Computed values

Y3SbTe2 in Immm, orthorhombic | r2SCAN+rVV10 | volume of the conventional unit cell (Z = 2): 350.2 Å³ | volume per atom: 29.18 Å³